## monoclinic UAcK2Se4 [No. 10]
DFT-HSE06 results
computed least direct gap: 1.14 eV

## rhombohedral Au3K2CsP2 [No. 166]
DFT-HSE06 results
computed least direct gap: 1.66 eV
computed band gap with spin-orbit coupling: 1.41 eV
computed least direct gap with spin-orbit coupling: 1.41 eV

## Fr2KSbBr6 [Fm-3m]
DFT-HSE06 results
computed least direct gap: 3.60 eV
computed band gap with spin-orbit coupling: 3.47 eV
computed least direct gap with spin-orbit coupling: 3.47 eV

## trigonal Rb3AcB2O6 [No. 164]
DFT-r2SCAN results
computed least direct gap: 3.31 eV
computed band gap with spin-orbit coupling: 3.31 eV

## Cs3NaCr2Cl9 [P-3m1]
DFT-HSE06 results
computed least direct gap: 0.49 eV

## rhombohedral Bi2GeSe4 [No. 160]
DFT-HSE06 results
computed least direct gap: 0.46 eV
computed band gap with spin-orbit coupling: 0.00 eV

## CO2-III [Cmce]
DFT-HSE06 results
computed least direct gap: 8.75 eV

## triclinic Ca(BC4N4)2·3H2O [No. 2]
DFT-HSE06 results
computed least direct gap: 7.30 eV
computed band gap with spin-orbit coupling: 7.30 eV